Calculated properties

* Ni3N (P6322): AM05 volume of the conventional unit cell 75.48 Å³, number of formula units Z 2
* tetragonal Sr3Ru2O7: SevenNet-0 (machine-learned potential) volume of the conventional unit cell 325.4 Å³, number of atoms in the cell 24
* InGa4As5 (R3m): MACE-MPA-0 (machine-learned potential) volume of the conventional unit cell (hexagonal axes, 30 atoms) 745.9 Å³
* Mo2PtNi (Pmmm): DFT-LDA volume of the conventional unit cell (Z = 1) 54.67 Å³
* Zr3Ge4SbTe (Amm2): DFT (r2SCAN) volume of the conventional unit cell 755.6 Å³, number of atoms in the cell 36
* Ir3Ga2Al (P4/mmm): DFT-LDA volume of the conventional unit cell (6 atoms) 80.74 Å³
* tetradymite-type Sb2SeTe2: MACE-MPA-0+D3(BJ) (machine-learned potential) volume of the conventional unit cell (hexagonal axes, Z = 3) 447.4 Å³
* SnSi3 (Cm): DFT-LDA volume of the conventional unit cell (8 atoms) 180.8 Å³
* GaBNAs (P-6m2): PET-OMAD-S+D3(BJ) (machine-learned potential) volume of the conventional unit cell (Z = 1) 60.40 Å³
* Sr2InTaO6 (C2/m): DFT (r2SCAN) volume of the conventional unit cell (Z = 2) 268.8 Å³
* Ba8Al10O5(BO3)12 (P-1): DFT (r2SCAN) volume of the conventional unit cell (Z = 1) 928.7 Å³, volume per atom 13.08 Å³
* MnFe2CoGe2 (P3m1): MACE-MPA-0 (machine-learned potential) volume of the conventional unit cell 72.19 Å³, number of formula units Z 1